Computed values

| Crystal | Space group | Functional | Remark | Result |
|---|---|---|---|---|
| Au2V3 | I4/mmm, no. 139 | SevenNet-l3i5 (machine-learned potential) | doubtful: it relaxed to a cell whose proportions differ from the given one's by over 8% | cell volume V 153.0 Å³; number of formula units Z 2; volume per atom 15.30 Å³ |
| Sc2Cs3I2Cl7 | C2/c, no. 15 | r²SCAN+rVV10 | - | cell volume V 1826 Å³; number of formula units Z 4 |
| FeIrAl2 | Fm-3m | DFT (PBEsol) | - | cell volume V 199.8 Å³; number of formula units Z 4; volume per atom 12.49 Å³ |
| TaNb3As2Bi2 | Pmm2 | SevenNet-l3i5 (machine-learned potential) | doubtful: it relaxed to a cell whose proportions differ from the given one's by over 8% | cell volume V 164.9 Å³; number of atoms in the cell 8 |